First-principles data

When cubic GaAs is calculated with DFT-LDA, the cell volume V (Z = 4) is 178.6 Å³. When Mg3CdTe4 (space group Pmn2_1, orthorhombic) is calculated with HSE06 hybrid DFT, the cell volume V is 547.5 Å³ and the number of atoms in the cell is 16.